Pt<sub>2</sub>Si (diplatinum silicide) [I4/mmm, no. 139] / r2SCAN with HSE06's edges / Φ<sub>Bn</sub> on GaN(10−10) (r2SCAN, HSE06 band edges): 1.65 eV / p-type Schottky barrier height on GaN(10−10) (r2SCAN with HSE06 band edges): 1.55 eV